Within HSE06 + spin-orbit coupling, a Ga0.6875Al0.3125N/Ga0.375Al0.625N heterostructure, strained to Ga0.375Al0.625N (10−10) (remark: this method failed a lab check: barrier for holes) is found to have a valence band lineup (Ga0.6875Al0.3125N measured from Ga0.375Al0.625N) of 0.251 eV.

IrSnSe (P2_1/c) (at T = 600 K) was studied in r2SCAN meta-GGA, where its median MFP of heat-carrying phonons equals 51 nm, its median group velocity of heat-carrying phonons equals 2.5 km/s and its median heat-carrier lifetime equals 16 ps.